| compound | space group | method | calculated Eg (one spin channel) [eV] |
|---|---|---|---|
| SrCr5Se8 | Cm | HSE06 hybrid DFT | 1.93 |
| Al5S8 | F-43m | HSE06 hybrid DFT | 3.17 |
| Ca6La2Mn7CrO24 | P-1 | HSE06 hybrid DFT | 2.86 |
| YbTcO3 | R3c | HSE06 hybrid DFT | 3.00 |